According to r2SCAN+rVV10, NaW3S7 in P1 has a shear modulus of 16 GPa and a Young's modulus E of 42 GPa. Experiment gives V2O3 (R-3c) a bulk modulus of 173.5 GPa. Experiment gives V2O3 (corundum, R-3c) a density of 5.0216 g/cm³ (298 K, X-ray diffraction). Experiment gives V2O3 (α-Al2O3 type (trigonal), R-3c) a shear modulus of 80.18 GPa (single crystal, 273 K, Hill average, ultrasonic pulse) and a Poisson's ratio of 0.294 (single crystal, 298 K, Hill average, ultrasonic pulse). According to r2SCAN+U, vanadium(III) oxide in C2/c, monoclinic has a shear modulus of 97.6 GPa, a Young's modulus E of 255 GPa, a Poisson's ratio ν of 0.30, a density ρ of 4.91 g/cc, a bulk modulus −V(∂P/∂V) of 215 GPa and a Ranganathan–Ostoja-Starzewski anisotropy index of 0.18.